With r2SCAN+U, we obtain for the rubidium barium uranium iodide RbBaUI6 (space group P-31c) an E_VBM − E_VBM(opposite spin) of 1.54 eV and an opposite-spin conduction band edge above the CBM of 0.46 eV.
With r2SCAN+rVV10, we obtain for the cesium europium chloride Cs2EuCl4 (space group I4/mmm) an E_VBM − E_VBM(opposite spin) of 4.55 eV and an opposite-spin conduction band edge above the CBM of 0.05 eV.
With r2SCAN+rVV10, we obtain for the cesium lanthanum plutonium sulfide Cs3LaPu2S6 (space group C2/m) an E_VBM − E_VBM(opposite spin) of 1.69 eV and an opposite-spin conduction band edge above the CBM of 0.52 eV.